Formula & Symmetry & Method & Cell volume (Z = 4) [Å³] & Volume per atom [Å³] \\
\hline
WNi2 & Cmcm & r2SCAN+rVV10 & 143.8 & 11.99 \\